Computed values

r2SCAN meta-GGA predicts that Ti5S4 [I4/m] has an a-axis resistivity at 300 K of 120 micro-ohm cm and a resistivity ρc at T = 300 K of 140 micro-ohm cm.
optB88-vdW predicts that the neutral V_S defect in a sheet of HfSn2S2Se4 (27-atom simulation cell, with respect to the elemental phases) (remark: doubtful: it includes the strain energy of another functional's geometry) has an energy of formation of 1.1 eV.
r2SCAN meta-GGA gives SrEr2S4 [Pnma] (remark: 4f levels left out) a distance to the convex hull of 0.0 meV/atom and a volumetric mass density of 5.43 g/cm3. Measurements on it find a density of 5.47 g/cm³ (CaFe2O4 type, X-ray density).
r2SCAN+U+rVV10 gives Al2TiBr8 [Pnnm] an elastic tensor component C44 of 6.5 GPa, an elastic tensor component C55 of 5.5 GPa and an elastic tensor component C66 of 9.0 GPa.
r2SCAN meta-GGA gives BaY2Ga6 [P6/mmm] a volume-normalized absorption cross section of a small nanosphere in water (400–700 nm) of 14 μm²/μm³ and a volume-normalized absorption cross section of a small nanosphere in water (700–1350 nm) of 5.3 μm²/μm³.
r2SCAN+rVV10 predicts that P4/mmm MnIr(110) on Pm-3m KMgH3(110) (remark: this method failed a lab check: work of separation) has a separation work of 2.06 J/m².
r2SCAN meta-GGA predicts that Zr6VIr5 [Cmmm] has a N(EF) including spin-orbit coupling of 0.64 per eV per atom and a cohesive energy with SOC of 6.60 eV/atom.
r2SCAN meta-GGA gives a randomly mixed alloy of IrxPd1−xGe (x = 0.25) [Pnma] a formation enthalpy of -0.4 eV/atom.